Computed values

Crystal & Symmetry & Functional & Result \\
\hline
barium gadolinium zinc oxide BaGd2ZnO5 & Pnma & DFT-r2SCAN & m_e*[010] 0.95 m0; c-axis electron effective mass 1.0 m0; electron m* (∥ a) 2.5 m0 \\
BPSe4 & I222 & r²SCAN+rVV10 & c-axis electron effective mass 0.56 m0; m_e*[010] 0.67 m0; electron m* (∥ a) 2.4 m0 \\